Calculated properties

DFT-PBEsol gives TaNb2Cr2Mo (space group Cmmm) (+1.2% biaxial strain in the (010) plane) a DOS within ~0.2 eV of EF of 0.786 states/eV per atom, a strain-induced change in total energy of 4.453 meV per atom and an avg. in-plane stress (+ = tension) of 3.757 GPa. r²SCAN+rVV10 predicts that Swarts reagent (space group C2/m, no. 12) has an occupation n_5s per Sb atom of 1.7, a normalized first moment of the occupied Sb 5s projected density of states about the VBM of -4.94 eV, an occupation n_5p per Sb atom of 1.1, a normalized first moment of the occupied Sb 5p projected density of states about the VBM of -3.62 eV, an occupation n_2p per F atom of 5.6 and a normalized first moment of the occupied F 2p projected density of states about the VBM of -3.29 eV. r²SCAN+rVV10 with HSE06 band edges gives a Ga-on-Ag antisite in AgGaSiSe4 (space group I-4, no. 82) (remark: further charges may be stable) a zero-phonon line for electron capture in charge state +2 of 1.35 eV, a Franck–Condon relaxation energy on electron trapping by the +2 charge state of 0.45 eV, a mean phonon energy ħω for electron capture at q = +2 of 21 meV, a lower bound to the Huang-Rhys S factor for electron capture at a centre in charge state +2 of 21.1, a classical electron capture barrier for charge state +2 of 0.45 eV and an emission peak energy for radiative electron capture in charge state +2 of 0.90 eV. DFT-HSE06 gives F on O's site in ilmenite-type ZnTiO3 (space group R-3) (remark: further charges may be stable) an E_ZPL (hole capture, initial charge 0) of 3.94 eV, an E_rel (h⁺ capture at q = 0) of 1.08 eV, an average phonon energy for hole capture in charge state 0 of 72 meV, a Huang–Rhys factor (lower bound) for hole capture in the 0 charge state of 15.1, a classical energy barrier for hole capture by multiphonon emission at charge 0 of 1.88 eV and a PL peak position for radiative hole capture by the 0 charge state of 2.85 eV. DFT-r2SCAN predicts that TlInS (space group Cmcm) (on the lattice of KInS) (remark: without LO-TO splitting) has a highest-frequency Γ mode without LO–TO splitting of 229 cm⁻¹. r²SCAN+U predicts that Ra2SrPuO6 (space group P21/c, no. 14) has an E_above_hull of 0.0 meV per atom and a calculated density of 8.23 g/cm^3. DFT-r2SCAN predicts that SrRuPdSn2 (space group P4/nmm) has a bulk modulus of 87 GPa. SevenNet-l3i5 (machine-learned potential) predicts that MgZn4O5 (space group I-4, no. 82) has a lowest optical phonon frequency at Γ (imaginary shown as negative) of 130.3 cm⁻¹. OFR2 gives TlInSe (space group C2/m, no. 12) a calculated electronic band gap of 0.00 eV. DFT-r2SCAN gives the (01-12) face of diyttrium trisulfate (space group R-3c, no. 167) (outermost layer O, subsurface SO2, from the bulk band edges) a CBM depth below vacuum of 1.85 eV. DFT-r2SCAN predicts that calcium-ferrite-type CaGa2O4 has a mean Bader charge on calcium atoms of 1.56 e, a mean Bader charge on gallium atoms of 1.97 e and a mean Bader charge on oxygen atoms of -1.37 e. DFT-HSE06 predicts that SrFe2O4 (space group Cmc21, no. 36) has a calculated direct band gap of 4.62 eV and a calculated electronic band gap Eg with SOC included of 4.59 eV. r²SCAN shifted to the HSE06 gap gives Cs3PmSb2O6 (space group P-3m1, no. 164) (remark: 4f levels left out) a direct absorption edge (α = 1 μm⁻¹) of 3.94 eV, a calculated excess of the optical onset over the energy gap of 0.01 eV, a direct absorption edge (α = 10 μm⁻¹) of 4.30 eV, a direct absorption coefficient at 589 nm of 0.00 per μm and a maximum theoretical PV efficiency for a 0.5-micrometer-thick absorber (direct absorption only) of 0.0 %. DFT-r2SCAN predicts that LuCo2Ge2 (space group I4/mmm) (+3% uniaxial strain along [001]) has a volume per atom of 15.2 Å³/atom. DFT-r2SCAN predicts that LaRuRhP2 (space group I-4m2, no. 119) has an average interband ε₂ between 800 and 2500 nm of 22. DFT-r2SCAN predicts that InTi5Se8 (space group C2/m, no. 12) has an ωp of 1.35 eV, a square root of the mean-square Fermi velocity of 2.16 ×10⁵ m/s, a λ × ρ0 of 64.5 ×10⁻¹⁶ Ω m², a smallest intraband plasma frequency of 0.62 eV, a maximum plasma energy ħω_p of 2.07 eV and a product of bulk resistivity and mean free path (ρ0λ) along the optimal axis of 29.9 ×10⁻¹⁶ Ω m². DFT-PBEsol gives MgY2O4 (space group Fd-3m, no. 227) a static relative permittivity of 13.7. DFT-r2SCAN predicts that Co21Ga2B6 (space group Fm-3m, no. 225) has a calculated density of 8.53 g/cm^3, a formation energy ΔEcp relative to the most competing phases of 33 meV per atom, an E_coh of 5.01 eV atom⁻¹ and a DOS(EF) of 0.89 per eV per atom. DFT-HSE06 predicts that (NH4)2Zn5(HPO3)6·4H2O (space group P-1, no. 2) has a calculated electronic band gap of 7.22 eV. DFT-r2SCAN predicts that TiMn12 (space group P-4m2) has a density of states at the Fermi level of 0.44 per eV per atom. DFT (LDA) gives W3Nb (space group Pmm2, no. 25) (remark: doubtful) a DOS within ~0.2 eV of EF of 0.719 states/eV per atom. DFT-HSE06 predicts that Ru2RhCo4Ni (space group P4/mmm) has a DOS within ~0.2 eV of EF of 0.420 states/eV per atom, a spin polarization around the Fermi energy of -41.05 % and a maximum local spin moment of 2.138 μB. DFT-PBEsol gives CuSc2O (space group R3m) (-1.5% biaxial strain in the (0001) plane) (remark: without LO-TO splitting) a highest-frequency Γ mode without LO–TO splitting of 398 cm⁻¹. DFT-HSE06 gives MnPtCoGe (space group F-43m, no. 216) a calculated electronic band gap of 0.00 eV.